Calculated properties

monoclinic BaMnSc₂S₅ (space group P2₁/m)
functional: r2SCAN meta-GGA
net magnetic moment: 0.00 μB/formula unit

tetragonal Zn₈Ge₃SiO₁₆ (space group P4̄)
functional: r2SCAN meta-GGA
net magnetic moment: 0.00 μB/formula unit

tetragonal PdCrO₄ (space group I4₁md)
functional: r²SCAN+rVV10
net magnetic moment: 2.00 μB/formula unit

rhombohedral CdPO₃ (space group R3̄)
functional: r²SCAN+rVV10
net magnetic moment: 0.00 μB/formula unit

monoclinic MoAs₂ (molybdenum diarsenide) (space group C2/m)
functional: r2SCAN meta-GGA
net magnetic moment: 0.00 μB/formula unit

full-Heusler MnFe₂Ge
functional: HSE06 hybrid DFT
remark: other calculations of this phase find no net moment
net magnetic moment: 8.13 μB/formula unit

cubic InGa₇Sb₈ (space group F4̄3m)
functional: HSE06+D3
net magnetic moment: 0.00 μB/formula unit

monoclinic FeCoNi₂B₄ (space group Cm)
functional: DFT-LDA
remark: another spin order may be lower
net magnetic moment: 1.25 μB/formula unit